Computed values

BaTi2O5(001) (C2)/CaCd2P2(10-11) (P-3m1) interface by r2SCAN+rVV10 -> work of separation (WoS) 0.69 J/m², minimum interfacial distance 2.30 Å, dipole-induced potential shift at the interface -1.57 eV
SrPu2H8 [C2/m] by r2SCAN -> hole effective mass m_h* at 8° from [001] 7.5 m_0, hole mass along the b-axis 27 m_0, hole eff. mass (8° from bc-plane normal) 40 m_0